First-principles data

With r2SCAN+rVV10 with HSE06 band edges, we obtain for V_Ge in rhombohedral GST124 [R3m] (at the allowed chemical potentials that minimize its formation energy) (remark: further charges may be stable) a defect formation energy with EF halfway between the VBM and CBM of 0.18 eV.
With r2SCAN, we obtain for monoclinic InP₂S₃Y₆ [C2/m] a ρλ product along the least favorable axis of 34.6 ×10⁻¹⁶ Ω m².
Calculations on trigonal Mo₃S₃Se₂Te [P3m1] (uniaxial strain ε = +1.6% along [11̄00]) with PET-OMAD-S+D3(BJ) (machine-learned potential) yield a min. optical phonon freq. at Γ (imag. as negative) of 30.27 1/cm.
With HSE06, we obtain for defect chalcopyrite manganese thiogallate a site magnetic moment (max.) of 4.34 Bohr magnetons, a magnetisation μ0M of 0.00 T and an energy of the lowest non-ferromagnetic order relative to the ferromagnetic state of -4 meV per magnetic atom.
Calculations on hexagonal Al₃NiSc₃Sn₂ [P6̄2m] with r2SCAN yield a magnitude of CQ(Ni) of 0.793 MHz, a highest nuclear quadrupole resonance frequency of nickel of 0.396 MHz, an Al-site Vzz of -1.74 ×10²¹ V/m², an aluminum electric field gradient (EFG) asymmetry parameter of 0.45, a magnitude of CQ(Al) of 6.17 MHz and a highest nuclear quadrupole resonance frequency of aluminum of 1.78 MHz.
With r2SCAN, we obtain for monoclinic MnNa₂Se₄U [P2/m] a mh* (∥ b) of 0.64 m_0.
Calculations on triclinic C₂₆H₃₆N₄O₈Zn [P1̄] with r2SCAN+rVV10 yield a bulk modulus B0 of 14 GPa.
Calculations on spinel zinc gallate [Fd3̄m] with HSE06, on the structure from r2SCAN0, of the electrons alone, at long wavelengths yield a refractive index n (HSE06) of 1.901 and a Δn (HSE06) of 0.000. When it is measured, the refractive index is 1.936 (spinel, single crystal, at 800 nm, ellipsometry).
With r2SCAN, we obtain for monoclinic AsO₃Sc [C2/c] a mean atomic volume of 13.7 Å³ per atom.
Calculations on tetragonal AuPt₃Sn₄Sr₂ [P4̄m2] with r2SCAN yield a lightness (L*) of 84, a CIELAB a* of -3, a CIELAB yellow-blue coordinate b* of 10 and a metric chroma C*ab of 10.
Calculations on monoclinic Ca₃O₁₀SeTe₂ [P2₁] with r2SCAN yield an electronic part of the relative permittivity (εel) of 3.18, an ionic contribution to the dielectric constant of 6.21, a n of 1.78, a linear birefringence of 0.083, an optical reflectivity at photon energies below Eg of 0.079 and an electronic polarisability of 25.1 Å³ per formula unit.
With PBEsol, we obtain for orthorhombic Ag₄LuPd₄Sc [Amm2] a calculated density of 10.87 g/cm^3, an energy above the lowest-energy combination of other phases of 7 meV atom⁻¹ and a DOS at the Fermi level of 0.18 per eV per atom.